First-principles data

PBEsol gives ScCoGe(101) surface [Pnma, No. 62] (no spin) a surface energy σ of 1.53 J m-2.

r2SCAN gives HoRhGe2(105) surface [Immm, No. 71] a surface energy σ of 1.19 J m-2.